Computed values

Formula; Symmetry; Case; Functional; Result
orthorhombic RbAlSi2O6; C2221; temperature: 300; DFT (r2SCAN); r2SCAN BTE mean free path Λ_50 at 50% thermal conductivity accumulation at 300 K 1.5 nm
half-Heusler lithium zinc phosphide; -; -; LAK; net magnetization 0.00 μB/atom